Computed values

| Formula | Space group | System | Theory | Result |
|---|---|---|---|---|
| RuGeO4 | Cmmm, no. 65 | with the lattice vectors of RuWO4 | PBEsol+DMFT | largest lasting moment of a d shell in the paramagnet 1.423 μB; largest instantaneous moment of a d shell 1.962 μB; mass enhancement of the quasiparticles 3.347 |
| CoGe2 | Fm-3m | - | PBEsol+DMFT | largest lasting moment of a d shell in the paramagnet 0.087 μB; largest instantaneous moment of a d shell 1.330 μB; mass enhancement of the quasiparticles 1.186 |
| DyMn2O6 | P-31m, no. 162 | - | PBEsol+DMFT | largest lasting moment of a d shell in the paramagnet 2.394 μB; largest instantaneous moment of a d shell 2.773 μB |
| Cu4NiAg | Amm2 | - | PBEsol+DMFT | largest lasting moment of a d shell in the paramagnet 0.132 μB; largest instantaneous moment of a d shell 0.955 μB; mass enhancement of the quasiparticles 1.290 |